Calculations on AgSnF6 [P-1] with PET-OMAD-S (machine-learned potential) yield a cell volume V (8 atoms) of 122.7 Å³.

Calculations on layered hexagonal MgMoN$_{2}$ with r²SCAN yield a cell volume V of 77.12 Å³, a number of atoms in the cell of 8 and a volume per atom of 9.640 Å³.

With GGA-PBEsol, we obtain for Ba$_{2}$OTe [No. 129] a cell volume V of 247.5 Å³, a number of atoms in the cell of 8 and a volume per atom of 30.94 Å³.

Calculations on Pt$_{2}$Se$_{5}$TeZr [No. 8] with r2SCAN+D3(BJ) yield a cell volume V (18 atoms) of 435.0 Å³.

With rev-vdW-DF2, we obtain for ZnSn3O4 [P4mm] a cell volume V of 282.3 Å³ and a number of formula units Z of 2.

Calculations on Ag$_{2}$Sn$_{2}$Sr [No. 129] with HSEsol yield a cell volume V of 247.3 Å³ and a number of atoms in the cell of 10.

With PET-OMAD-S (machine-learned potential), we obtain for α-cristobalite germanium dioxide a cell volume V (12 atoms) of 177.9 Å³.

Calculations on PZr$_{2}$ [No. 62] with r²SCAN yield a cell volume V of 225.2 Å³ and a number of formula units Z of 4.

With GGA-PBEsol, we obtain for AuFe2Zn [P4/mmm] a cell volume V of 52.83 Å³ and a number of formula units Z of 1.

With GGA-PBE, we obtain for NaCl-type lithium bromide a cell volume V of 167.4 Å³ and a number of atoms in the cell of 8.

With r2SCAN+rVV10, we obtain for Mg$_{2}$Te$_{3}$Zn [No. 9] a cell volume V (24 atoms) of 758.6 Å³.

Calculations on InGa5Al2P2As6 [Fmm2] with PET-OMat-S (machine-learned potential) yield a cell volume V of 1514 Å³, a number of formula units Z of 4 and a volume per atom of 23.65 Å³.

Calculations on rock salt tantalum carbide with RPBE yield a cell volume V of 90.55 Å³ and a number of formula units Z of 4.

Calculations on NaO$_{4}$Pd$_{2}$ [No. 6] with GGA-PBEsol yield a cell volume V (Z = 2) of 184.8 Å³ and a volume per atom of 13.20 Å³.

With GGA-PBEsol, we obtain for A15 GeMo$_{3}$ a cell volume V (Z = 2) of 118.5 Å³.

With SevenNet-l3i5+D3(BJ) (machine-learned potential), we obtain for CaHfNaNbO$_{6}$ [No. 216] a cell volume V (Z = 4) of 527.2 Å³.

With r2SCAN+D3, we obtain for tetragonal Heusler FeRh$_{2}$Sn a cell volume V (8 atoms) of 117.8 Å³.

With GGA-PBEsol, we obtain for Rh3Co4Ti [Pmm2] a cell volume V of 97.50 Å³ and a number of atoms in the cell of 8.

With r²SCAN, we obtain for Ag$_{8}$As$_{6}$Ba$_{4}$BiSn [No. 121] a cell volume V (Z = 2) of 980.4 Å³.

Calculations on AlCaZn$_{3}$ [No. 107] with PET-OMat-S (machine-learned potential) yield a cell volume V of 197.2 Å³ and a number of formula units Z of 2.

With GGA-PBE, we obtain for zinc metasilicate [No. 12] a cell volume V (20 atoms) of 196.4 Å³.

With r²SCAN, we obtain for Mg$_{2}$O$_{8}$RhV$_{3}$ [No. 166] a cell volume V (hexagonal axes, 42 atoms) of 450.7 Å³.

With PET-OMat-S (machine-learned potential), we obtain for cubic Laves phase V$_{2}$Zr a cell volume V (Z = 8) of 396.8 Å³ and a volume per atom of 16.53 Å³.

With LDA+U, we obtain for Hf$_{2}$KLaO$_{6}$ [No. 225] a cell volume V of 535.2 Å³, a number of formula units Z of 4 and a volume per atom of 13.38 Å³.